Calculated properties

Q: What does r2SCAN give for Au3Sn2 (space group Fdd2)?
A: The resistivity × MFP, worst axis is 20.5 ×10⁻¹⁶ Ω m².

Task: estimate the r2SCAN result for Y3HfGa12 (space group P4/mmm).
Answer: resistivity × MFP, worst axis 16.7 ×10⁻¹⁶ Ω m²

Task: estimate the r2SCAN result for ScNiRh (space group Imma).
Answer: resistivity × MFP, worst axis 12.2 ×10⁻¹⁶ Ω m²

Task: estimate the r2SCAN result for tetragonal Sr8Al (space group #139).
Answer: resistivity × MFP, worst axis 35.6 ×10⁻¹⁶ Ω m²